DFT results

* chalcopyrite copper gallium telluride in I-42d: PBE unit cell volume 452.0 Å³, number of formula units Z 4
* zircon-type ZrSiO4: WC unit cell volume (Z = 4) 262.9 Å³, volume per atom 10.96 Å³
* hexagonal W2AlC in P6_3/mmc: PBEsol unit cell volume 104.5 Å³, number of atoms in the cell 8
* monoclinic Mg3Zn3Al4N8 in C2: PBEsol unit cell volume 402.5 Å³, number of atoms in the cell 36
* Y3NiAl3Si2 in P-62m: r2SCAN unit cell volume 169.3 Å³, number of atoms in the cell 9
* cubic Ba2CaAsO6 in Fm-3m: r2SCAN unit cell volume 561.2 Å³, number of formula units Z 4, volume per atom 14.03 Å³
* orthorhombic PbSnSTe in Pmmn: PBE unit cell volume 239.0 Å³, number of atoms in the cell 8
* Cs2Pt3Se4 in Fmmm: r2SCAN+rVV10 unit cell volume (Z = 4) 1026 Å³
* tetragonal NiAg2Al3 in P4/mmm: PBEsol unit cell volume 87.58 Å³, number of formula units Z 1
* trigonal CGe7 in P3m1: GFN1-xTB (tight binding) unit cell volume 172.0 Å³, number of atoms in the cell 8
* TlSe-type KInS2: PET-OMAD-S (machine-learned potential) unit cell volume (16 atoms) 396.7 Å³, volume per atom 24.79 Å³
* orthorhombic HfSnS4 in Cmmm: PBEsol unit cell volume (Z = 2) 272.0 Å³
* Cd8Te7Se in F-43m: r2SCAN+rVV10 unit cell volume 2163 Å³, number of formula units Z 4
* orthorhombic Al2Se3 (aluminum selenide) in Imm2: r2SCAN unit cell volume (Z = 2) 253.6 Å³, volume per atom 25.36 Å³
* CeCu2In in Fm-3m: PBEsol unit cell volume (16 atoms) 292.1 Å³
* monoclinic Ca2LuWO6 in C2/m: r2SCAN+U unit cell volume 257.8 Å³, number of formula units Z 2, volume per atom 12.89 Å³